r2SCAN meta-GGA run on UB2C (R-3m) finished: shear modulus G = 147 GPa, Young's modulus = 347 GPa
r2SCAN meta-GGA run on monoclinic SrHg2O2Cl2 (P21/c) finished: mean onsite force constant of the strontium atoms = 79 N/m, mean onsite force constant of the mercury atoms = 191 N/m, mean onsite force constant of the oxygen atoms = 168 N/m, mean onsite force constant of the chlorine atoms = 45 N/m
r2SCAN meta-GGA run on hcp Hf (P63/mmc), neutral Hf vacancy, Hf-rich finished: unrelaxed defect formation energy = 2.63 eV
MGGAC run on cubic Sc2IrCu (Fm-3m), +2.4% biaxial (110) strain at constant perpendicular cell length finished: calculated energy band gap = 0.00 eV